Calculated properties

Calculations on In2ZrF6 (space group No. 12) with r2SCAN and r2SCAN+rVV10 (remark: has imaginary modes) yield a static permittivity of 23.